Crystal & Symmetry & Method & Frequency ω of the strongest infrared-active mode [1/cm] & Absolute infrared intensity of the most intense band [km/mol] & ΣI_IR [km/mol] & Highest infrared-active longitudinal optical mode frequency [1/cm] \\
\hline
Sr$_2$LaMoO$_6$ & C2/m, No. 12 & r2SCAN+U and HSE06 & 445 & 2127 & 12853 & 718 \\
BaTiV$_2$O$_8$ & C2/m, No. 12 & r2SCAN meta-GGA & 699 & 3818 & 18945 & 987 \\
inverse spinel dizinc stannate & Imma, No. 74 & r2SCAN meta-GGA & 375 & 1342 & 4067 & 667 \\
Cs$_3$(B$_{12}$H$_{12}$)Cl & R-3m, No. 166 & r2SCAN meta-GGA & 2548 & 1996 & 5039 & 2597 \\